Formula & Space group & Functional & Result \\
\hline
B$_2$P$_2$O$_7$F$_2$ & P3 & r2SCAN meta-GGA & net moment 0.00 μB/formula unit \\
LiPd$_6$Te & Fm$\bar{3}$m & r2SCAN meta-GGA & total magnetic moment 0.00 μB/formula unit \\